According to LDA, CdAs2 (space group I4122) has a calculated minimum direct band gap of 0.804 eV. According to r2SCAN, ScHf2Sb (space group No. 63) has a number of electrons in occupied 5p states per Sb atom of 3.9 and a Sb 5p-band center vs. E_F (occupied states) of -3.43 eV. At the r2SCAN level, La2Sc3Ge4 (space group No. 14) shows a density of states at the Fermi energy of 0.61 per eV per atom. At the r2SCAN level, La2PtCu3Sn4 (space group No. 115) shows a La quadrupolar asymmetry parameter η_Q of 0.99, a magnitude of e²qQ/h at the La site of 9.80 MHz and a highest pure quadrupole resonance frequency of lanthanum of 1.88 MHz. According to r2SCAN+U, AgCuSbO4 (space group No. 74) has a formation enthalpy of -1.1 eV per atom. At the r2SCAN + spin-orbit coupling level, TaMn2FeC (space group No. 123) shows a local orbital moment on Ta for spin quantisation along the c axis of -0.009 Bohr magnetons, a local orbital moment on Fe for spin quantisation along the c axis of 0.071 Bohr magnetons, a Ta orbital magnetic moment (spin quantization axis along a) of -0.015 Bohr magnetons and a Mn orbital magnetic moment (spin quantization axis along a) of 0.022 Bohr magnetons. At the r2SCAN level, AgTeO (space group No. 1) (-2% biaxial strain parallel to (001)) shows a lowest zone-centre optic mode frequency (negative when imaginary) of 28.43 1/cm, a mean electronic dielectric constant ε_∞ of 8.524 and a directionally averaged long-wavelength refractive index of 2.920. At the r2SCAN with HSE06 band edges level, La_Ca in Sr6CaZr(BO3)6 (space group No. 148) (remark: further charges may be stable) shows a no. of unpaired electrons for defect charge +1 of 0.00 and a no. of unpaired electrons for defect charge 0 of 1. According to r2SCAN, Na2LaSmS4 (space group P2/m) has a hole effective mass at 2° from the normal to the bc plane of 1.0 m_0, a hole effective mass at 2° from the c axis of 2.2 m_0 and a hole effective mass along [010] of 2.3 m_0. At the GAM level, Ba2OTe (space group P4/nmm) (-3% biaxial strain in the (001) plane, other dimensions held) shows an electron effective mass m* of 0.39 m_0. At the r2SCAN level, Y4Ni3Pd (space group No. 25) shows a formation enthalpy of -0.5 eV per atom. At the r2SCAN+rVV10 level, C23H22BrN3O3 (space group No. 1) shows a hole mass 8° off the a-axis of 8.5 m_0 and an effective mass of holes in a direction inclined at 12° to [01−1] of 23 m_0. At the PET-OMAD-S (machine-learned potential) level, NaCaTeI (space group No. 160) shows a formation enthalpy of -1.4 eV per atom. According to r2SCAN, the (10-10) face of CaYPd4In2 (space group No. 187) (terminated by half a layer of In, with CaPd2 beneath and, on the other side, terminated by half a layer of In, with YPd2 beneath) has a γ_avg of 1.23 J/m² and a half the trace of the mean surface stress tensor (tensile positive) of 1.2 N/m. At the r2SCAN+U level, Li4CoCrO6 (space group C2) shows a Curie temperature of 30 K, a mean-field critical temperature of 53 K, a paramagnetic Curie temperature θ_p of 48 K, a magnon energy bandwidth of 35 meV, a stiffness constant D in the magnon dispersion E = Dq² of 21 meV Å² and an exchange constant A of 0.26 pJ/m. At the r2SCAN level, a neutral N vacancy in SrSi6N8 (space group Imm2) (site 4c at 0.21 0 0.56, N-rich) shows an unrelaxed defect formation energy of 5.23 eV and a change in total magnetic moment of 1 Bohr magnetons.